Task: estimate the PET-MAD-S 1.6 (machine-learned potential) result for Na5InF8 (C2/m).
Answer: unit cell volume (28 atoms) 410.9 Å³

Task: estimate the PET-OMat-S+D3(BJ) (machine-learned potential) result for antimony sulfide (C2/m).
Answer: volume of the unit cell (20 atoms) 478.0 Å³ and volume per atom 23.90 Å³